Calculated properties

## β-Li3VO4
r2SCAN meta-GGA results
formation energy from the elements: -2.55 eV per atom

## monoclinic Rb2AsHCl6 in Cm
r2SCAN+rVV10 results
formation energy from the elements: -1.44 eV per atom

## RhIn2 in Fm-3m
HSE06 hybrid DFT results
formation energy from the elements: -0.45 eV per atom

## TaNb2AlB8 in P6/mmm
r2SCAN meta-GGA results
formation energy from the elements: -0.56 eV per atom

## trigonal Sr3MgGe5O14 in P321
r2SCAN meta-GGA results
formation energy from the elements: -2.40 eV per atom

## hexagonal ThRh2 in P63/mmc
r2SCAN meta-GGA results
formation energy from the elements: -0.84 eV per atom

## monoclinic CaV3O8 in P21/m
r2SCAN+U results
formation energy from the elements: -2.62 eV per atom

## Ba2Mo2N5 in C2/m
r2SCAN meta-GGA results
formation energy from the elements: -0.86 eV per atom

## monoclinic Ca2AlTaO6 in P21/c
DFT-LDA results
formation energy from the elements: -3.47 eV per atom

## monoclinic PbCd3S4 in Pm
HSE06 hybrid DFT results
formation energy from the elements: -0.62 eV per atom

## triclinic Yb2SiO4(CO3) in P-1
r2SCAN meta-GGA results
formation energy from the elements: -2.88 eV per atom

## tetragonal ordered Mg0.8Cd0.2S in I-4m2
GGA-PBEsol results
formation energy from the elements: -1.25 eV per atom

## rhombohedral Ag6ClF7 in R3
r2SCAN meta-GGA results
formation energy from the elements: -1.12 eV per atom

## rhombohedral ordered Sn0.125Si0.875 in R-3m
vdW-DF2 results
remark: doubtful: it includes the strain energy of another functional's geometry
formation energy from the elements: 0.13 eV per atom

## tetragonal CaAgGa3 in I-4m2
DFT-LDA results
remark: doubtful: it includes the strain energy of another functional's geometry
formation energy from the elements: -0.41 eV per atom

## monoclinic Sc6GeAs3S2 in C2/m
r2SCAN meta-GGA results
formation energy from the elements: -1.67 eV per atom

## ZrSnS4 in P2/m
r2SCAN+D3(BJ) results
formation energy from the elements: -1.17 eV per atom

## tetragonal CdHg4Se4Te in I-4m2
GGA-PBEsol results
formation energy from the elements: -0.26 eV per atom

## orthorhombic Ta4TiAl3 in Fmmm
r2SCAN meta-GGA results
formation energy from the elements: -0.20 eV per atom

## ZrVIr in Imma
GGA-PBEsol results
formation energy from the elements: -0.68 eV per atom

## Zr2CoPdCu2In2 in P-4m2
r2SCAN meta-GGA results
formation energy from the elements: -0.40 eV per atom

## monoclinic Al7BN8 in Cm
r2SCAN meta-GGA results
formation energy from the elements: -1.46 eV per atom

## orthorhombic Ba2CaF6 in Immm
r2SCAN meta-GGA results
formation energy from the elements: -4.16 eV per atom

## monoclinic Sc6P3TeSe2 in C2/m
HSE06 hybrid DFT results
formation energy from the elements: -1.74 eV per atom